First-principles data

ScRuAl (I4mm); r2SCAN; shortest Ru–Al distance: 2.58 Å; shortest Sc–Ru distance: 2.77 Å
orthorhombic ScVPt<sub>2</sub>Sn<sub>2</sub> (Pmn2<sub>1</sub>, no. 31), (0 1 0)-oriented surface, terminated by ScSn over Pt, from the bulk band edges; r2SCAN; valence band maximum below the vacuum level: 4.23 eV
rutile hafnium dioxide, temperature: 300, grain: 20; r2SCAN; c-axis κ<sub>lat</sub> at 300 K from first-principles Boltzmann transport (r²SCAN): 34.47 W m-1 K-1 [expt.: HfO2 (phase not stated): thermal conductivity 1.73 W/(m K) (ceramic, density 9.0 g/cm3)]
cubic germanium monotelluride, neutral Va<sub>Te</sub>, Te-rich; r²SCAN+rVV10 (remark: Another defect let the crystal relax to a form that is 11 meV per atom lower, so the crystal is unstable at 0 K, and these numbers are for the undistorted form); defect formation energy: 2.55 eV
Cs2AlOHF5 (C2/m); HSE06; theoretical E<sub>g</sub>: 6.14 eV
monoclinic K<sub>3</sub>SiH<sub>7</sub> (C2/m, no. 12); r2SCAN; energy separation between the two highest valence bands: 0.67 eV
Mg3Bi2 (P42/nmc); HSE06; theoretical smallest direct band-gap energy E<sub>g</sub>,dir: 0.58 eV
IrCo2Ni2 (P4/n); PBEsol; theoretical E<sub>g</sub>: 0.00 eV
monoclinic Zn<sub>3</sub>Sb<sub>2</sub>As<sub>4</sub> (P2<sub>1</sub>/c, no. 14); r²SCAN+rVV10; theoretical smallest direct band-gap energy E<sub>g</sub>,dir: 0.40 eV
hexagonal Ca<sub>2</sub>La<sub>3</sub>Sb<sub>3</sub> (P6<sub>3</sub>/mcm, no. 193); r²SCAN+rVV10; logarithmic volume derivative of the magnetic moment: 0.44; inverse volume compressibility: 50.6 GPa
Ag2BrCl3 (Pm); r²SCAN+D3(BJ); density of electronic states g(E) within roughly 0.2 eV on either side of the Fermi level: 0.778 states/eV per atom
Ge2S3 (C2/m); LDA; lowest optical phonon frequency at Γ (imaginary shown as negative): 71.52 1/cm